Simulation summary

monoclinic ZrO2 (space group P21/c), Ca on Zr's site next to Hf on Zr's site
functional: DFT-HSE06
remark: the host may rearrange around Ca_Zr–Hf_Zr(0)
(0/−2) defect level above the top of the valence band: 1.24 eV
(0/−2) defect level below the bottom of the conduction band: 3.96 eV

CdZn2Te3 (space group Cc), V on Zn's site, site 4a at 0.0 0.25 0.5, in the growth that favours it most
functional: r²SCAN+rVV10 with HSE06 band edges
formation energy with the Fermi level at midgap: 1.16 eV

triclinic ordered Cu$_2$GeTe$_{1.5}$Se$_{1.5}$ (space group P1)
functional: MACE-MPA-0 (machine-learned potential)
atomic volume: 25 Å³ per atom

SrCaCd2 (space group Amm2)
functional: SCAN
calculated energy gap: 0.0 eV